First-principles data

| Compound | Space group | System | Method | Remark | Conduction-band effective mass [m₀] |
|---|---|---|---|---|---|
| RbKSeS | P3m1 | - | WC | - | 0.36 |
| Cs$_2$H$_2$SSe | P-1 | - | AM05 | - | 0.38 |
| CaGe$_4$O$_9$ | C2 | biaxially strained by +1% in the (010) plane | WC | doubtful: the differences between the cells may be largely numerical noise or rounding | 0.34 |
| GaAl6P7 | I-4m2 | - | DFT-r2SCAN | doubtful | 0.34 |
| Na$_4$Au$_2$I$_5$Cl | C2/m | - | DFT-PBEsol | - | 0.24 |
| KCd(OCN)3 | Pnma | - | DFT-r2SCAN | - | 0.79 |
| K3TbSi3O8(OH)2 | Pnma | - | DFT-r2SCAN | - | 0.49 |
| FeSi-type OsSi | P2$_1$3 | - | DFT-r2SCAN | - | 1.80 |
| Zn$_3$S$_2$Te | I-4m2 | - | DFT-PBEsol | - | 0.13 |
| KBaCrCl$_6$ | P-31c | - | r²SCAN+U+rVV10 | - | 13.00 |
| ordered GeSe$_{0.75}$S$_{0.25}$ | Pmn2$_1$ | - | DFT-r2SCAN | - | 0.45 |
| TaOI$_2$ | C2/m | - | r²SCAN+rVV10 | - | 0.88 |
| RbBaSb | P6$_3$/mmc | - | MVS | - | 0.29 |
| Ca$_3$SiO$_5$ | P-43m | - | TM | - | 0.43 |
| Mn$_2$Sb$_3$O$_5$I$_3$ | P-1 | - | r²SCAN+U+rVV10 | - | 1.10 |
| KNa$_2$VBr$_6$ | R3 | - | r²SCAN+U+rVV10 | - | 7.70 |
| Na2HoMoO4(PO4) | Ibca | - | DFT-r2SCAN | - | 4.60 |
| GeS2 | P21/c | on the lattice of SiS2 | DFT (LDA) | - | 0.86 |
| Li$_2$SrO$_2$ | P-3m1 | - | DFT-r2SCAN | - | 0.74 |
| Li$_2$PbTa$_2$O$_7$ | I4/mmm | - | DFT-r2SCAN | - | 0.49 |
| LiBr | P63mc | at 3 GPa | GLLB-SC | - | 0.42 |
| C28H26N4O10S2 | P-1 | - | r²SCAN+rVV10 | - | 12.00 |
| BeHgZn3S5 | R3m | - | DFT-PBEsol | - | 0.18 |
| CaPbCdCl$_6$ | P-31c | - | r²SCAN+rVV10 | - | 0.87 |